First-principles data

Q: What does DFT-r2SCAN give for TlSbBr6 (space group C2/m, #12)?
A: The polycrystalline shear modulus in the Voigt-Reuss-Hill approximation is 3.48 GPa, the Young's modulus E in the Hill approximation is 9.01 GPa, the isotropic Poisson ratio (VRH) is 0.295, the speed of sound (longitudinal, polycrystalline) is 1.649 km/s and the polycrystalline shear wave velocity is 0.889 km/s.

Q: What does r2SCAN with HSE06 band edges give for a fluorine-for-oxygen substitution in alpha-zirconium tungstate (Wyck. 4a, frac. coords. 0.48 0.48 0.48, most defect-favoring growth limit)?
A: The defect formation energy ΔH_D,q (q = +1, E_F = E_V) is -2.96 eV and the defect formation energy ΔH_D,q (q = 0, E_F = E_V) is 1.10 eV.

Task: estimate the DFT-r2SCAN result for YbRhSn (space group P-62m, #189).
Answer: average partial charge on ytterbium by Bader partitioning 1.39 e, average partial charge on rhodium by Bader partitioning -1.31 e and average partial charge on tin by Bader partitioning -0.08 e

Task: estimate the DFT-r2SCAN result for SrSbF7 (space group P-1, #2) (calculated at 300 K).
Answer: cubic anharmonicity of the forces at classical thermal amplitudes as a percentage of the harmonic term 18, percent 4-phonon contribution to τ⁻¹ of heat-carrying phonons 24 and Wigner coherence term as a percentage of total κ_L 30